Simulation summary

Cs4CdSb2 [R-3m]
functional: r2SCAN+rVV10 shifted to the HSE06 gap
theoretical absorption onset energy minus bandgap: 0.62 eV
energy at which direct absorption first reaches 10 per micrometre: 2.30 eV
α_direct at λ = 589 nm: 1.7 per μm
ideal solar cell efficiency for a 0.5 μm thick absorber with direct absorption only: 14.7 %

SrPaNb2O8 [I-4]
functional: r2SCAN shifted to the HSE06 gap
theoretical absorption onset energy minus bandgap: 0.04 eV
energy at which direct absorption first reaches 10 per micrometre: 6.07 eV
α_direct at λ = 589 nm: 0.00 per μm
ideal solar cell efficiency for a 0.5 μm thick absorber with direct absorption only: 14.3 %

Sr2Ag2AsP [P-6m2]
functional: r2SCAN shifted to the HSE06 gap
theoretical absorption onset energy minus bandgap: 0.03 eV
energy at which direct absorption first reaches 10 per micrometre: 2.00 eV
α_direct at λ = 589 nm: 13 per μm
ideal solar cell efficiency for a 0.5 μm thick absorber with direct absorption only: 18.1 %

C12H11Cl2N3Zn [P-1]
functional: r2SCAN+rVV10 shifted to the HSE06 gap
theoretical absorption onset energy minus bandgap: 0.10 eV
energy at which direct absorption first reaches 10 per micrometre: 2.21 eV

GaSiTe3 [P-31m]
functional: r2SCAN+rVV10 shifted to the HSE06 gap
theoretical absorption onset energy minus bandgap: 0.54 eV
energy at which direct absorption first reaches 10 per micrometre: 1.52 eV
α_direct at λ = 589 nm: 22 per μm
ideal solar cell efficiency for a 0.5 μm thick absorber with direct absorption only: 14.0 %

CsBeAuS2 [Cmme]
functional: r2SCAN+rVV10 shifted to the HSE06 gap
theoretical absorption onset energy minus bandgap: 0.02 eV
energy at which direct absorption first reaches 10 per micrometre: 2.32 eV
ideal solar cell efficiency for a 0.5 μm thick absorber with direct absorption only: 21.7 %

hexagonal zinc indium sulfide [P-3m1]
functional: r2SCAN+rVV10 shifted to the HSE06 gap
theoretical absorption onset energy minus bandgap: 0.22 eV
energy at which direct absorption first reaches 10 per micrometre: 3.18 eV
α_direct at λ = 589 nm: 1.3 per μm
ideal solar cell efficiency for a 0.5 μm thick absorber with direct absorption only: 21.5 %

RbLiCdTe2 [I-4m2]
functional: r2SCAN+rVV10 shifted to the HSE06 gap
theoretical absorption onset energy minus bandgap: 0.11 eV
energy at which direct absorption first reaches 10 per micrometre: 3.17 eV
α_direct at λ = 589 nm: 0.00 per μm
ideal solar cell efficiency for a 0.5 μm thick absorber with direct absorption only: 14.4 %

MgMn4Si8O22 [P1]
functional: r2SCAN+U shifted to the HSE06 gap
theoretical absorption onset energy minus bandgap: 0.00 eV
energy at which direct absorption first reaches 10 per micrometre: 2.22 eV
α_direct at λ = 589 nm: 0.00 per μm
ideal solar cell efficiency for a 0.5 μm thick absorber with direct absorption only: 12.4 %

NiHCl4 [P-1]
functional: r2SCAN+U+rVV10 shifted to the HSE06 gap
theoretical absorption onset energy minus bandgap: 0.10 eV
energy at which direct absorption first reaches 10 per micrometre: 3.43 eV
α_direct at λ = 589 nm: 0.00 per μm
ideal solar cell efficiency for a 0.5 μm thick absorber with direct absorption only: 3.8 %

KC6O3NH2Cl2 [P-1]
functional: r2SCAN+rVV10 shifted to the HSE06 gap
theoretical absorption onset energy minus bandgap: 0.00 eV
energy at which direct absorption first reaches 10 per micrometre: 2.37 eV
α_direct at λ = 589 nm: 0.00 per μm
ideal solar cell efficiency for a 0.5 μm thick absorber with direct absorption only: 15.7 %

BaTm2Se4 [Pnma]
functional: r2SCAN+rVV10 shifted to the HSE06 gap
remark: 4f levels left out
theoretical absorption onset energy minus bandgap: 0.87 eV
energy at which direct absorption first reaches 10 per micrometre: 3.60 eV
α_direct at λ = 589 nm: 0.00 per μm
ideal solar cell efficiency for a 0.5 μm thick absorber with direct absorption only: 5.4 %

CaMn2O2(PO4)2 [Fddd]
functional: r2SCAN+U shifted to the HSE06 gap
theoretical absorption onset energy minus bandgap: 0.56 eV
energy at which direct absorption first reaches 10 per micrometre: 3.48 eV
α_direct at λ = 589 nm: 1.8 per μm
ideal solar cell efficiency for a 0.5 μm thick absorber with direct absorption only: 16.2 %

KBa2P5 [Cmc21]
functional: r2SCAN+rVV10 shifted to the HSE06 gap
theoretical absorption onset energy minus bandgap: 0.45 eV
energy at which direct absorption first reaches 10 per micrometre: 1.84 eV
α_direct at λ = 589 nm: 9.8 per μm
ideal solar cell efficiency for a 0.5 μm thick absorber with direct absorption only: 19.8 %

KPbPtBr6 [P1]
functional: r2SCAN+rVV10 shifted to the HSE06 gap
theoretical absorption onset energy minus bandgap: 0.20 eV
α_direct at λ = 589 nm: 1.5 per μm
ideal solar cell efficiency for a 0.5 μm thick absorber with direct absorption only: 20.7 %

Tl5I2Br3 [C2/m]
functional: r2SCAN+rVV10 shifted to the HSE06 gap
theoretical absorption onset energy minus bandgap: 0.14 eV
energy at which direct absorption first reaches 10 per micrometre: 3.54 eV
α_direct at λ = 589 nm: 0.00 per μm
ideal solar cell efficiency for a 0.5 μm thick absorber with direct absorption only: 7.8 %